Calculated properties

r2SCAN+U run on Co₆OF₁₁ (Amm2, #38) finished: energy above hull = 27 meV/atom, density = 4.66 g/cm³
r2SCAN meta-GGA run on Mg₈Ga₂Ge (C2/m, #12) (remark: metallic, and in good metals electrons carry most of the heat) finished: bulk over shear modulus = 2.28, longitudinal sound speed = 4.97 km/s, transverse sound speed = 2.62 km/s, mean sound speed = 2.93 km/s, Debye temperature = 316 K, minimum lattice thermal conductivity = 0.75 W/(m K)
r2SCAN meta-GGA run on TiNb₂Sn (P4₂/mmc, #131) finished: mean Bader charge (Ti) = 0.86 e, mean Bader charge (Nb) = 0.18 e, mean Bader charge (Sn) = -1.22 e
DFT (PBEsol) run on TaNbWMo (P4mm, #99) finished: resistivity times mean free path, ρλ (mean over directions) = 7.066 10⁻¹⁶ Ω m², resistivity times mean free path, ρλ (in the basal plane) = 6.936 10⁻¹⁶ Ω m², resistivity times mean free path, ρλ (along c) = 7.342 10⁻¹⁶ Ω m², Poisson's ratio (Hill average) = 0.344, longitudinal speed of sound in a polycrystal = 5.084 km/s, transverse speed of sound in a polycrystal = 2.476 km/s
r2SCAN meta-GGA run on Y₃Pt₂Ge₃ (Cmcm, #63) finished: elastic constant (C44) = 61.0 GPa, elastic constant (C55) = 65.7 GPa, elastic constant (C66) = 63.0 GPa
r2SCAN meta-GGA run on Nb₄RhIr₃ (Pmmm, #47) finished: bulk modulus = 265 GPa
r2SCAN meta-GGA run on Zn2GaTaN4 (Pmn21) finished: refractive indices for light polarised (along a) = 2.435, refractive indices for light polarised (along b) = 2.408, refractive indices for light polarised (along c) = 2.499
r2SCAN meta-GGA run on Sr₂CuNpS₅ (Cmc2₁, #36) finished: energy above hull = 45 meV/atom, cohesive energy = 4.72 eV/atom, density = 5.00 g/cm³, formation energy with spin-orbit coupling = -1.742 eV/atom